optB86b-vdW gives L12 Pt3In in Pm-3m a volume of the conventional unit cell (Z = 1) of 65.19 Å³.
DFT-r2SCAN gives BaAsF in Cmcm a volume of the unit cell (Z = 4) of 288.2 Å³.
r2SCAN+rVV10 predicts that Cs4V2O7 in C2/m has a volume of the unit cell of 550.9 Å³ and a number of formula units Z of 2.
DFT-PBE predicts that CaAgIn10 in P6/mmm has a unit-cell volume of 355.6 Å³ and a number of atoms in the cell of 12.
DFT-r2SCAN gives GaBr2I in P63/mmc a cell volume (Z = 2) of 327.3 Å³.
DFT-r2SCAN predicts that D022 hafnium trialuminide in I4/mmm has a cell volume V of 136.2 Å³, a number of formula units Z of 2 and a volume per atom of 17.02 Å³.
BLYP gives MnP-type platinum monogermanide a cell volume (Z = 4) of 145.7 Å³.
r2SCAN+rVV10 predicts that CsMgSbTe3 in P21/m has a unit-cell volume (12 atoms) of 467.6 Å³.
SevenNet-0 (machine-learned potential) gives CsO3Cl in R3m a cell volume (hexagonal axes, Z = 3) of 320.5 Å³ and a volume per atom of 21.37 Å³.
r2SCAN+rVV10 gives PbInI3 in R-3 a cell volume (hexagonal axes, 30 atoms) of 1340 Å³.
DFT-PBEsol predicts that Sr2BN2I in R-3m has a unit cell volume (hexagonal axes) of 409.9 Å³ and a number of atoms in the cell of 18.
r2SCAN+U predicts that Lu2NiO5 in Cmcm has a cell volume of 396.8 Å³ and a number of formula units Z of 4.